Simulation summary

Calculations on orthorhombic BeMnAlO₄ (space group Pnma) with r2SCAN+U yield a net magnetic moment of 0.00 μB/formula unit.
With DFT (r2SCAN), we obtain for Sr2RuAlO6 (space group Fm-3m) (remark: not the ground state) a total spin moment of 3.0 μB/formula unit.
With DFT (r2SCAN), we obtain for tetragonal RaPd(CN₂)₂ (space group P4/m) a total spin moment of 0.00 μB/formula unit.
With r2SCAN+rVV10, we obtain for tetragonal Hf₃GeO₈ (space group I-42m) a net magnetisation of 0.00 μB per formula unit.